DFT results

With r2SCAN, we obtain for ZrNb2Co (space group P21/m) an Im ε$_{inter}$ at ħω = 0.5 eV of 85, an Im ε$_{inter}$ at ħω = 0.75 eV of 57, an Im ε$_{inter}$ at ħω = 1 eV of 60, an Im ε$_{inter}$ at ħω = 1.25 eV of 46, an Im ε$_{inter}$ at ħω = 1.5 eV of 41 and an Im ε$_{inter}$ at ħω = 2 eV of 32. Calculations on Rh$_3$PtGa (space group C2/c) with r2SCAN yield an Im ε$_{inter}$ at ħω = 0.5 eV of 138, an Im ε$_{inter}$ at ħω = 0.75 eV of 106, an Im ε$_{inter}$ at ħω = 1 eV of 78, an Im ε$_{inter}$ at ħω = 1.25 eV of 69, an Im ε$_{inter}$ at ħω = 1.5 eV of 51 and an Im ε$_{inter}$ at ħω = 2 eV of 31. Calculations on Ca$_2$Zn$_2$Al (space group Immm) with r2SCAN yield an Im ε$_{inter}$ at ħω = 3 eV of 6.3 and an Im ε$_{inter}$ at ħω = 5 eV of 5.3. Calculations on MgTi4Ni5 (space group P4/mmm) with r2SCAN yield an Im ε$_{inter}$ at ħω = 0.5 eV of 75, an Im ε$_{inter}$ at ħω = 0.75 eV of 34, an Im ε$_{inter}$ at ħω = 1 eV of 22, an Im ε$_{inter}$ at ħω = 1.25 eV of 17, an Im ε$_{inter}$ at ħω = 1.5 eV of 11 and an Im ε$_{inter}$ at ħω = 2 eV of 9.0. Calculations on FeAuAl$_2$ (space group P4/mmm) with r2SCAN yield an Im ε$_{inter}$ at ħω = 3 eV of 19 and an Im ε$_{inter}$ at ħω = 5 eV of 8.7. Calculations on Mg$_{12}$AuIn$_3$ (space group P4/mmm) with r2SCAN yield an Im ε$_{inter}$ at ħω = 3 eV of 6.4 and an Im ε$_{inter}$ at ħω = 5 eV of 1.4. Calculations on VZn (space group Cmme) with r2SCAN yield an Im ε$_{inter}$ at ħω = 3 eV of 27 and an Im ε$_{inter}$ at ħω = 5 eV of 7.6. Calculations on DyMoC2 (space group Pnma) with r2SCAN yield an Im ε$_{inter}$ at ħω = 3 eV of 14 and an Im ε$_{inter}$ at ħω = 5 eV of 9.6. Calculations on Ca$_2$IrSi (space group R3m) with r2SCAN+rVV10 yield an Im ε$_{inter}$ at ħω = 3 eV of 5.3 and an Im ε$_{inter}$ at ħω = 5 eV of 3.2. Calculations on Mg$_5$Pt$_2$Ga$_5$ (space group C2/m) with r2SCAN yield an Im ε$_{inter}$ at ħω = 3 eV of 12 and an Im ε$_{inter}$ at ħω = 5 eV of 5.0. Calculations on Ba$_2$Zn$_3$In$_4$Al (space group P$\bar{4}$m2) with r2SCAN yield an Im ε$_{inter}$ at ħω = 3 eV of 15 and an Im ε$_{inter}$ at ħω = 5 eV of 4.6. Calculations on Th3In5 (space group Cmcm) with r2SCAN yield an Im ε$_{inter}$ at ħω = 3 eV of 12 and an Im ε$_{inter}$ at ħω = 5 eV of 11. Calculations on Pd9Te4 (space group P21/c) with r2SCAN yield an Im ε$_{inter}$ at ħω = 3 eV of 10 and an Im ε$_{inter}$ at ħω = 5 eV of 5.7. With r2SCAN, we obtain for MgTiNiZn (space group F-43m) an Im ε$_{inter}$ at ħω = 3 eV of 14 and an Im ε$_{inter}$ at ħω = 5 eV of 7.0. With r2SCAN+rVV10, we obtain for Sb$_4$Te$_3$ (space group R$\bar{3}$m) an Im ε$_{inter}$ at ħω = 0.5 eV of 30, an Im ε$_{inter}$ at ħω = 0.75 eV of 32, an Im ε$_{inter}$ at ħω = 1 eV of 38, an Im ε$_{inter}$ at ħω = 1.25 eV of 49, an Im ε$_{inter}$ at ħω = 1.5 eV of 60 and an Im ε$_{inter}$ at ħω = 2 eV of 54. With r2SCAN, we obtain for Ca$_2$NiPd$_2$ (space group Immm) an Im ε$_{inter}$ at ħω = 3 eV of 8.8 and an Im ε$_{inter}$ at ħω = 5 eV of 5.1. Calculations on YbAg$_2$ (space group I4/mmm) with r2SCAN yield an Im ε$_{inter}$ at ħω = 0.5 eV of 65, an Im ε$_{inter}$ at ħω = 0.75 eV of 35, an Im ε$_{inter}$ at ħω = 1 eV of 24, an Im ε$_{inter}$ at ħω = 1.25 eV of 23, an Im ε$_{inter}$ at ħω = 1.5 eV of 27 and an Im ε$_{inter}$ at ħω = 2 eV of 9.0. Calculations on CaIrZnGa (space group Cmc21) with r2SCAN yield an Im ε$_{inter}$ at ħω = 3 eV of 9.6 and an Im ε$_{inter}$ at ħω = 5 eV of 4.0. With r2SCAN, we obtain for Ca$_2$Cu$_3$AuGe$_4$ (space group P$\bar{4}$m2) an Im ε$_{inter}$ at ħω = 3 eV of 10 and an Im ε$_{inter}$ at ħω = 5 eV of 7.7. With r2SCAN, we obtain for La$_2$Sc$_2$O (space group P4/mmm) an Im ε$_{inter}$ at ħω = 0.5 eV of 40, an Im ε$_{inter}$ at ħω = 0.75 eV of 33, an Im ε$_{inter}$ at ħω = 1 eV of 38, an Im ε$_{inter}$ at ħω = 1.25 eV of 32, an Im ε$_{inter}$ at ħω = 1.5 eV of 22 and an Im ε$_{inter}$ at ħω = 2 eV of 15. With r2SCAN+rVV10, we obtain for Sr4Bi3 (space group I-43d) an Im ε$_{inter}$ at ħω = 3 eV of 8.5 and an Im ε$_{inter}$ at ħω = 5 eV of 8.0. With r2SCAN, we obtain for UReB$_3$ (space group P6$_3$/mmc) an Im ε$_{inter}$ at ħω = 0.5 eV of 52, an Im ε$_{inter}$ at ħω = 0.75 eV of 42, an Im ε$_{inter}$ at ħω = 1 eV of 34, an Im ε$_{inter}$ at ħω = 1.25 eV of 30, an Im ε$_{inter}$ at ħω = 1.5 eV of 26 and an Im ε$_{inter}$ at ħω = 2 eV of 24. Calculations on Ca$_2$IrCuN (space group P4/mmm) with r2SCAN yield an Im ε$_{inter}$ at ħω = 0.5 eV of 16, an Im ε$_{inter}$ at ħω = 0.75 eV of 10, an Im ε$_{inter}$ at ħω = 1 eV of 15, an Im ε$_{inter}$ at ħω = 1.25 eV of 24, an Im ε$_{inter}$ at ħω = 1.5 eV of 17 and an Im ε$_{inter}$ at ħω = 2 eV of 12. With r2SCAN+rVV10, we obtain for AuSnSe$_4$ (space group C2/m) an Im ε$_{inter}$ at ħω = 0.5 eV of 28, an Im ε$_{inter}$ at ħω = 0.75 eV of 18, an Im ε$_{inter}$ at ħω = 1 eV of 15, an Im ε$_{inter}$ at ħω = 1.25 eV of 17, an Im ε$_{inter}$ at ħω = 1.5 eV of 18 and an Im ε$_{inter}$ at ħω = 2 eV of 16. Calculations on Zr$_2$GaC (space group R$\bar{3}$m) with r2SCAN yield an Im ε$_{inter}$ at ħω = 0.5 eV of 14, an Im ε$_{inter}$ at ħω = 0.75 eV of 22, an Im ε$_{inter}$ at ħω = 1 eV of 25, an Im ε$_{inter}$ at ħω = 1.25 eV of 23, an Im ε$_{inter}$ at ħω = 1.5 eV of 23 and an Im ε$_{inter}$ at ħω = 2 eV of 18. With r2SCAN, we obtain for ZrZnGe$_2$ (space group P4/nmm) an Im ε$_{inter}$ at ħω = 0.5 eV of 66, an Im ε$_{inter}$ at ħω = 0.75 eV of 47, an Im ε$_{inter}$ at ħω = 1 eV of 30, an Im ε$_{inter}$ at ħω = 1.25 eV of 28, an Im ε$_{inter}$ at ħω = 1.5 eV of 32 and an Im ε$_{inter}$ at ħω = 2 eV of 27. With r2SCAN, we obtain for CaLaY$_2$In$_4$ (space group R$\bar{3}$m) an Im ε$_{inter}$ at ħω = 3 eV of 9.8 and an Im ε$_{inter}$ at ħω = 5 eV of 5.3. Calculations on CaCuIn (space group P$\bar{6}$2m) with r2SCAN yield an Im ε$_{inter}$ at ħω = 3 eV of 8.2 and an Im ε$_{inter}$ at ħω = 5 eV of 3.7. Calculations on MgCu$_4$Bi (space group F$\bar{4}$3m) with r2SCAN yield an Im ε$_{inter}$ at ħω = 0.5 eV of 7.6, an Im ε$_{inter}$ at ħω = 0.75 eV of 48, an Im ε$_{inter}$ at ħω = 1 eV of 56, an Im ε$_{inter}$ at ħω = 1.25 eV of 48, an Im ε$_{inter}$ at ħω = 1.5 eV of 39 and an Im ε$_{inter}$ at ħω = 2 eV of 22. Calculations on YZr$_2$Al$_2$ (space group P4/mbm) with r2SCAN yield an Im ε$_{inter}$ at ħω = 0.5 eV of 55, an Im ε$_{inter}$ at ħω = 0.75 eV of 24, an Im ε$_{inter}$ at ħω = 1 eV of 26, an Im ε$_{inter}$ at ħω = 1.25 eV of 20, an Im ε$_{inter}$ at ħω = 1.5 eV of 15 and an Im ε$_{inter}$ at ħω = 2 eV of 12. Calculations on SrCa$_2$Cu$_2$Ge$_2$ (space group R$\bar{3}$m) with r2SCAN yield an Im ε$_{inter}$ at ħω = 3 eV of 11 and an Im ε$_{inter}$ at ħω = 5 eV of 5.4. With r2SCAN, we obtain for Y$_6$Ni$_2$Pt (space group Immm) an Im ε$_{inter}$ at ħω = 3 eV of 10 and an Im ε$_{inter}$ at ħω = 5 eV of 6.1.